## RuSbS (space group P21/c)
DFT-r2SCAN results
E_form: -0.54 eV/atom

## tetragonal SrAl4 (space group I4/mmm)
MACE-MPA-0 (machine-learned potential) results
E_form: -0.23 eV/atom

## Sr2Bi (space group I4/mmm)
PET-OMAD-S (machine-learned potential) results
E_form: -0.80 eV/atom

## hexagonal ZrTiNi6 (space group P63/mmc)
DFT-r2SCAN results
E_form: -0.44 eV/atom